Calculated properties

Calculations on Ba2Ir3PtSn4 (space group P-4m2) with r²SCAN yield a ħω_p of 3.64 eV, a square root of the mean-square Fermi velocity of 3.92 ×10⁵ m/s, an interconnect figure of merit ρλ of 16.0 ×10⁻¹⁶ Ω m², a minimum plasma frequency of 1.62 eV, a maximum plasma frequency of 4.30 eV and a ρλ product along the best axis of 11.6 ×10⁻¹⁶ Ω m².

With r²SCAN, we obtain for BaZrN2 (space group P4/nmm) (at 300 K) a lattice thermal conductivity along the a axis of 5.7 W/m-K, a b-axis lattice thermal conductivity of 5.7 W/m-K and a lattice thermal conductivity κl in the c direction of 3.2 W/m-K.

Calculations on TiRh2In (space group P4/mmm) with r²SCAN+rVV10 yield a density of states within about 0.2 eV of the Fermi energy of 0.628 states/eV per atom and a Fermi-surface average of vF of 3.331 10⁵ m/s.

Calculations on Cd substituting for V in scheelite-type YVO4 (space group I41/a) (1 in 4) with PBEsol yield a total magnetization of the cell of 3 μB and a maximum local spin moment of 0.486 μB.